Computed values

## tetragonal LiHg2AlSe4 (I-4, No. 82)
r2SCAN+D3(BJ) results
conventional cell volume (16 atoms): 407.4 Å³

## rhombohedral V3CrTe6 (R-3, No. 148)
DFT (PBE) results
conventional cell volume (hexagonal axes, 30 atoms): 751.8 Å³
volume per atom: 25.06 Å³

## orthorhombic Lu3GaSe2 (Immm, No. 71)
DFT (r2SCAN) results
conventional cell volume: 274.6 Å³
number of atoms in the cell: 12

## cubic K2MnPdF6 (Fm-3m, No. 225)
r2SCAN+U results
conventional cell volume: 601.6 Å³
number of atoms in the cell: 40
volume per atom: 15.04 Å³

## tetragonal Pb2SeS (P4/mmm, No. 123)
DFT (PBEsol) results
conventional cell volume: 108.4 Å³
number of formula units Z: 1

## NbRu2Ta (Fm-3m)
PET-OMAD-S (machine-learned potential) results
conventional cell volume (16 atoms): 247.3 Å³

## cubic AuIn2 (Fm-3m, No. 225)
DFT (r2SCAN) results
conventional cell volume: 283.1 Å³
number of atoms in the cell: 12

## Zn(HSeO3)2 (P21/c)
DFT (r2SCAN) results
conventional cell volume: 264.7 Å³
number of atoms in the cell: 22

## tetragonal MgGaAlTe4 (I-4, No. 82)
r2SCAN+rVV10 results
conventional cell volume: 448.1 Å³
number of formula units Z: 2

## trigonal AgCu2Sb (P3m1, No. 156)
PW91 results
conventional cell volume (Z = 3): 210.5 Å³

## tetragonal Pb4MnSe4Te (I-4, No. 82)
DFT (PBEsol) results
conventional cell volume (20 atoms): 580.1 Å³

## triclinic V(PO4)F (vanadium fluorophosphate) (P-1, No. 2)
r2SCAN+U results
conventional cell volume: 154.0 Å³
number of formula units Z: 2

## ilmenite-type cadmium metastannate
vdW-DF results
conventional cell volume (hexagonal axes): 428.5 Å³
number of atoms in the cell: 30

## tetragonal HfZrNbN3 (I4mm, No. 107)
DFT (PBEsol) results
conventional cell volume: 134.8 Å³
number of formula units Z: 2

## Al3PAsSb (Cm)
MACE-MPA-0+D3(BJ) (machine-learned potential) results
conventional cell volume: 281.4 Å³
number of atoms in the cell: 12

## rock-salt rubidium fluoride (Fm-3m, No. 225)
DFT (r2SCAN) results
conventional cell volume (8 atoms): 176.9 Å³

## CdHgZn2S4 (R3m)
DFT-LDA results
conventional cell volume (hexagonal axes): 515.6 Å³
number of atoms in the cell: 24

## triclinic NbMoAs4 (P1, No. 1)
DFT (PBE) results
conventional cell volume (6 atoms): 106.7 Å³
volume per atom: 17.78 Å³

## FePd3Cu (C2/m)
EAM (force field) results
conventional cell volume: 273.1 Å³
number of formula units Z: 4

## tetragonal ScBi2O4I (P4/mmm, No. 123)
DFT (r2SCAN) results
conventional cell volume (Z = 1): 140.6 Å³

## orthorhombic SrScAgSe3 (Cmcm, No. 63)
DFT (PBEsol) results
conventional cell volume: 555.9 Å³
number of formula units Z: 4

## monoclinic ordered ZnGa0.5Al1.5O4 (Cm, No. 8)
MACE-MPA-0+D3(BJ) (machine-learned potential) results
conventional cell volume (28 atoms): 283.1 Å³
volume per atom: 10.11 Å³

## tetragonal SnPbS2 (P4mm, No. 99)
rev-vdW-DF2 results
conventional cell volume (4 atoms): 101.8 Å³

## tetragonal Tl2MnGeTe4 (I-42m, No. 121)
r2SCAN+rVV10 results
conventional cell volume (Z = 2): 495.4 Å³
volume per atom: 30.96 Å³

## orthorhombic ordered CuTe0.6Se0.4 (Pmmn, No. 59)
r2SCAN+rVV10 results
conventional cell volume: 423.4 Å³
number of atoms in the cell: 20

## tetragonal HfZr2GeO8 (P-42m, No. 111)
MACE-MPA-0 (machine-learned potential) results
conventional cell volume (12 atoms): 133.2 Å³

## tetragonal PtNiCuAl3 (P4mm, No. 99)
r2SCAN-L results
conventional cell volume: 78.79 Å³
number of atoms in the cell: 6
volume per atom: 13.13 Å³

## HfNb2CN2 (P-3m1)
DFT (PBE) results
conventional cell volume (Z = 1): 67.81 Å³

## CsNbSBr4 (C2)
rev-vdW-DF2 results
conventional cell volume (14 atoms): 451.8 Å³

## fcc copper
SCAN results
conventional cell volume (4 atoms): 45.57 Å³

## tetragonal SrFePbBi (I4/mmm, No. 139)
MACE-MPA-0 (machine-learned potential) results
remark: not the ground state
conventional cell volume: 453.3 Å³
number of atoms in the cell: 16

## orthorhombic Ag4Cu (Immm, No. 71)
DFT (PBEsol) results
conventional cell volume: 156.6 Å³
number of atoms in the cell: 10